DFT results

NaHgBi (space group Pnma), (0 1 0)-oriented surface / r²SCAN+rVV10 / E_surf: 0.3 J m-2
PtAg14Au (space group Amm2) / r2SCAN / DOS(EF) (with SOC): 0.30 per eV per atom
HfPdAgAl (space group F-43m) / r2SCAN / mean atomic volume: 17 Å³ per atom
InSiTe3 (space group C2/m), O at the Te position, site 8j at 0.24 0.17 0.74 / HSE06 / (0/2+) CTL above the VBM: 0.65 eV / (0/2+) CTL below the CBM: 0.45 eV
TiN(001) on N-ended MoN(11−20) (δ-MoN structure) / r²SCAN+rVV10 / work of separation (WoS): 1.54 J m-2 / work of adhesion (limited to the metal's work of cohesion): 1.54 J m-2 / equilibrium interfacial distance d0: 2.24 Å
ScRuPtGa (space group F-43m) / HSE06 / calculated band gap Eg: 0.0 eV
WMo4Se10 (space group Cm), two-dimensional (2D) nanosheet, 2 layers / HSEsol / calculated band gap Eg: 1.7 eV [measured: bulk Mo0.8W0.2Se2 (alloy, P63/mmc): smallest direct gap = 1.55 eV (single crystal, 300 K, A exciton transition energy, exciton binding not added, piezoreflectance)]
Zn(NH3)CO3 (space group Pna21) / r²SCAN+rVV10 / bulk modulus: 25 GPa